Compound; Symmetry; System; Method; Remark; Result
rhombohedral Bi2CuK4Rb; R-3m; -; HSE06; -; "density 3.851 g/cm³; mean distance to the nearest neighbour 3.255 Å; lattice constant a 6.094 Å; lattice constant c 29.10 Å; mean distance from the Bi site to its first shell of neighbours 2.577 Å"
orthorhombic Cd3HgSe4; Pmn21; In_Cd, Wyckoff position 4b at (0.25, 0.67, 0.0), most favourable chemical potential limit for the defect; r²SCAN+rVV10 with HSE06 band edges; -; formation energy with Fermi level in mid gap -0.40 eV
monoclinic NbLi5O5; C2/m; mobile holes (h⁺); HSE06+SOC; -; "highest power factor over relaxation time (300 K) 28 ×10¹⁰ W/(m K² s); highest power factor over relaxation time (600 K) 53 ×10¹⁰ W/(m K² s); highest power factor over relaxation time (900 K) 66 ×10¹⁰ W/(m K² s)"
tetragonal Ti3Ge (110)/hexagonal Pd2Si (11-21); -; -; r²SCAN+rVV10; -; "work of separation 3.10 J/m²; shortest distance across 2.51 Å; contact potential -1.51 eV"
non-crystalline Si32.3Sc4O49.7N14; -; -; HSE06; a learned potential made the glass; calculated gap with tail states 4.574 eV
monoclinic Co2ClF3; C2/m; -; r²SCAN+U+rVV10 shifted to the HSE06 gap; -; "onset of direct absorption at 1 per μm 4.99 eV; calculated onset above band gap 0.25 eV; onset of direct absorption at 10 per μm 5.96 eV; direct absorption at 589 nm 0.00 per μm; efficiency of an ideal solar cell 0.5 μm thick by direct absorption 0.0 %"
Ca3Al2N4; Pnnm; -; r²SCAN; -; "electron density of states mass 0.42 m_e; effective density of conduction states at 300 K 6.9e+18 per cm³; distance to the next conduction band 0.17 eV; hole mass 1.2 m_e; hole density of states mass 2.9 m_e; effective density of valence states at 300 K 1.2e+20 per cm³"
MnCl2·H2O; Pnma; -; r²SCAN+U+rVV10; -; "electrons per atom (filled shells, Cl 3p) 5.6; band centre from the valence band top (filled shells, Cl 3p) -2.51 eV"
anatase TiO2; I41/amd; interstitial K; DD-RSH-CAM; -; "zero phonon line (hole capture at charge 0) 4.11 eV; relaxation energy (hole capture at charge 0) 1.02 eV; mean phonon energy (hole capture at charge 0) 88 meV; lower bound on the Huang Rhys factor (hole capture at charge 0) 11.7; classical barrier to nonradiative capture (hole capture at charge 0) 2.32 eV; emission peak if radiative (hole capture at charge 0) 3.08 eV"
tetragonal ThOSe; P4/nmm; -; r²SCAN+SOC; The undoped crystal's own electrons and holes change the coefficient by 10 μV/K or more up to 10¹⁸ per cm³ at 900 K, and the second set's often at heavier doping and lower temperature too. Those values hang on the gap, and on giving electrons and holes the same relaxation time. r2SCAN usually makes a gap too narrow. HSE06 gives these bands a gap of 1.36 eV; "undoped Seebeck coefficient (a, 600 K) -104 μV/K; undoped Seebeck coefficient (a, 900 K) -113 μV/K; undoped Seebeck coefficient (c, 600 K) 134 μV/K; undoped Seebeck coefficient (c, 900 K) 102 μV/K"
FePdPt2; P4/mmm; -; r²SCAN; -; net magnetic moment 0.0 μB/atom
monoclinic OsTl2Br2Cl4; C2/m; -; r²SCAN+rVV10; -; "energy above hull 3 meV/atom; cohesive energy 3.26 eV/atom; density 6.22 g/cm³; formation energy with spin-orbit coupling -0.835 eV/atom"